LDA gives La2Au6In (Fm-3m) (in the Sr2Au6In lattice) a theoretical bandgap of 0.0 eV.

rev-vdW-DF2 gives Li2MoTe4 (I-42m) (at 3 GPa) a theoretical bandgap of 0.0 eV.

r2SCAN gives monoclinic KYbW2O8 a theoretical bandgap of 0.9 eV.

HSE12 gives YZr3 (P4/mmm) a theoretical bandgap of 0.0 eV.